Computed values

Within r²SCAN, Ba₂N₆P₂Th (space group R-3m) is found to have a cell volume V (hexagonal axes) of 560.7 Å³, a number of formula units Z of 3 and a volume per atom of 16.99 Å³.